* η-Sn4Au (space group Ccce): PET-OMat-S (machine-learned potential) unit cell volume (20 atoms) 528.8 Å³
* CdSrSiS4 (space group Ama2): r2SCAN unit cell volume (28 atoms) 677.0 Å³
* ZrTi3Si3Ge (space group Pm): PBEsol unit cell volume 124.3 Å³, number of formula units Z 1, volume per atom 15.54 Å³
* SnAuAg2 (space group Cmcm): PET-OMat-S (machine-learned potential) unit cell volume (16 atoms) 321.5 Å³
* InB5N5P (space group Amm2): GFN1-xTB (tight binding) (remark: doubtful: it relaxed to a cell whose proportions differ from the given one's by over 8%) unit cell volume (24 atoms) 249.8 Å³
* Cs2PdH4 (space group P42/mnm): r2SCAN+rVV10 unit cell volume (14 atoms) 329.7 Å³, volume per atom 23.55 Å³
* Ti2N2F (space group I4/mmm): r2SCAN unit cell volume 105.1 Å³, number of atoms in the cell 10
* AlSO4F (space group P-1): r2SCAN unit cell volume 151.8 Å³, number of formula units Z 2
* Nb4Zr (space group R-3m): r2SCAN+SOC unit cell volume (hexagonal axes) 283.2 Å³, number of formula units Z 3, volume per atom 18.88 Å³
* C10H18Cl2N2O4Zn (space group C2/c): r2SCAN+rVV10 unit cell volume 1379 Å³, number of formula units Z 4
* ordered In0.5Al0.5P (space group P-4m2): GFN1-xTB (tight binding) unit cell volume 95.01 Å³, number of atoms in the cell 4, volume per atom 23.75 Å³
* CH2Br2 (space group C2/c): LDA unit cell volume 645.3 Å³, number of atoms in the cell 40
* Mo2V (space group I4/mmm): optB88-vdW unit cell volume 89.98 Å³, number of formula units Z 2
* SnIn5Sb2AsTe (space group P1): r2SCAN unit cell volume 343.2 Å³, number of atoms in the cell 10, volume per atom 34.32 Å³
* GaFeBi2O6 (space group P1): r2SCAN+U unit cell volume 133.6 Å³, number of formula units Z 1, volume per atom 13.36 Å³
* VTl3Li3Cl8 (space group R-3m): r2SCAN+U+rVV10 unit cell volume (hexagonal axes) 1072 Å³, number of formula units Z 3